First-principles data

- LiAlSnF₆ in R3m: r2SCAN magnetic moment 0.00 μB per formula unit